Computed values

amorphous Ta2O5, Pt on Ta's site, mean over sites, Fermi level at the valence band's top, against fcc Pt and bcc Ta by r²SCAN (remark: the same calculation in HSE06 failed its lab check; a learned potential made the glass) → formation energy of the defect with charge 0 10.72 eV, formation energy of the defect with charge -1 11.67 eV, formation energy of the defect with charge -2 13.97 eV, formation energy of the defect with charge -3 16.09 eV, formation energy of the defect with charge -4 19.52 eV